| Compound | Symmetry | System | Theory | Result |
|---|---|---|---|---|
| Br4 Cl2 Cs1 Na1 Te1 | No. 5 | - | HLE16 | mean electronic relative permittivity 2.561; long-wavelength refractive index (mean over directions) 1.600 |
| Fr3 H7 Os1 | No. 42 | - | DFT-HSE06 | calculated band gap 2.96 eV |
| TaPd4Au4 | I4/mmm | - | DFT-r2SCAN | absorption of a small sphere in water (400 to 700 nm) 12 μm²/μm³; absorption of a small sphere in water (700 to 1350 nm) 3.3 μm²/μm³ |
| HgCd2S3 | Cc | In on Cd's site, site 4a at 0.5 0.08 0.5 | r²SCAN+rVV10 with HSE06 band edges | transition level above valence band (+1/0) 1.51 eV; transition level below conduction band (+1/0) 0.01 eV |